Simulation summary

Within r²SCAN+rVV10, C$_{10}$H$_{14}$O$_4$Pt [P$\bar{1}$] ((001)-plane biaxial strain: -2.4%, cell clamped out of plane) is found to have a calculated band gap of 2.5 eV.